With HSE06, we obtain for C8H5MnO3 (P21/c) a theoretical least direct gap of 5.20 eV and a theoretical band gap with spin-orbit coupling of 5.20 eV.
With HSE06, we obtain for Ga2GeTe (I-42d) a theoretical least direct gap of 1.03 eV.
Calculations on NaP (P212121) with HSE06 yield a theoretical least direct gap of 1.59 eV and a theoretical band gap with spin-orbit coupling of 1.54 eV.
Calculations on Cs3Li2SnI9 (P-3m1) with r2SCAN+rVV10 yield a theoretical least direct gap of 0.24 eV and a theoretical band gap with spin-orbit coupling of 0.08 eV.